Simulation summary

Boltzmann equation in PET-MAD, on a structure that the potential relaxed and DFT didn't predicts that beryllium telluride (BeTe) (F-43m) (temperature: 300) has a relative weight of the Wigner coherence term in κ_lat at room temperature (BTE with an ML interatomic potential) of 0.49 %, a 4ph share of the total scattering rate of heat-carrying phonons at room temperature (phonon BTE with an ML potential) of 14.3 %, a thermal-conductivity-weighted median phonon mean free path at room temperature from the BTE with a machine-learning interatomic potential of 166.8 nm, an aa component of the lattice thermal conductivity tensor at room temperature (phonon Boltzmann equation, ML interatomic potential) of 74.67 W/(m·K), a κ_ph,b (300 K, MLIP + BTE) of 74.67 W/(m·K) and a phonon thermal conductivity along the c axis at room temperature from the BTE with an ML potential of 74.67 W/(m·K). Boltzmann equation in PET-MAD, on a structure that the potential relaxed and DFT didn't gives Mg2Zn7V6O24 (I-4) (temperature: 300) a relative weight of the Wigner coherence term in κ_lat at room temperature (BTE with an ML interatomic potential) of 45.16 %, a 4ph share of the total scattering rate of heat-carrying phonons at room temperature (phonon BTE with an ML potential) of 9.7 %, a thermal-conductivity-weighted median phonon mean free path at room temperature from the BTE with a machine-learning interatomic potential of 17.0 nm, an aa component of the lattice thermal conductivity tensor at room temperature (phonon Boltzmann equation, ML interatomic potential) of 1.77 W/(m·K), a κ_ph,b (300 K, MLIP + BTE) of 1.77 W/(m·K) and a phonon thermal conductivity along the c axis at room temperature from the BTE with an ML potential of 1.16 W/(m·K).